| crystal | symmetry | case | method | Gd IS (vs. SmPd3 source) [mm/s] | Gd quadrupole interaction eQV_zz [mm/s] | principal EFG component V_zz at the Gd site [×10²¹ V/m²] | (V_xx − V_yy)/V_zz at the Gd site |
|---|---|---|---|---|---|---|---|
| Gd2Co3Zn14 | R-3m | 155Gd Mössbauer spectrum | r2SCAN | 0.51 | -0.50 | -1.13 | 0.48 |
| CaCu5-type GdFe5 | P6/mmm | 155Gd Mössbauer spectrum | r2SCAN | 0.25 | 6.32 | 14.4 | 0.00 |